DFT results

r²SCAN run on tetragonal Pr5Sn3 (I4/mcm, tetragonal) finished: rigidity modulus = 21.5 GPa, Young's modulus E = 56.7 GPa, Poisson's ratio ν = 0.32, mass density = 6.90 g/cm3, incompressibility K = 49.9 GPa, elastic anisotropy index Aᵁ = 1.5
r²SCAN run on tetragonal Ca5Mg4In (P4/mmm, tetragonal) finished: rigidity modulus = 17.6 GPa, Young's modulus E = 43.9 GPa, Poisson's ratio ν = 0.24, mass density = 2.24 g/cm3, incompressibility K = 28.6 GPa, elastic anisotropy index Aᵁ = 3.0
r2SCAN+rVV10 run on triclinic C12H10CoN8 (P-1, triclinic) finished: rigidity modulus = 7.7 GPa, Young's modulus E = 19.9 GPa, Poisson's ratio ν = 0.29, mass density = 1.75 g/cm3, incompressibility K = 14.6 GPa, elastic anisotropy index Aᵁ = 3.2
r²SCAN run on Ni5Zn2Sn (I4/mmm) finished: rigidity modulus = 71.4 GPa, Young's modulus E = 189 GPa, Poisson's ratio ν = 0.32, mass density = 9.35 g/cm3, incompressibility K = 178 GPa, elastic anisotropy index Aᵁ = 1.3
r²SCAN run on orthorhombic Sc2Te (Pnma, orthorhombic) finished: rigidity modulus = 42 GPa, Young's modulus E = 106 GPa
r²SCAN run on tetragonal Ti2IrPt (P4/mmm, tetragonal) finished: rigidity modulus = 91.2 GPa, Young's modulus E = 241 GPa, Poisson's ratio ν = 0.32, mass density = 13.2 g/cm3, incompressibility K = 225 GPa, elastic anisotropy index Aᵁ = 0.36
r2SCAN+rVV10 run on Sc2HfS5 (C2/m) finished: rigidity modulus = 35 GPa, Young's modulus E = 87 GPa
r2SCAN+rVV10 run on trigonal SbI3 finished: rigidity modulus = 8 GPa, Young's modulus E = 19 GPa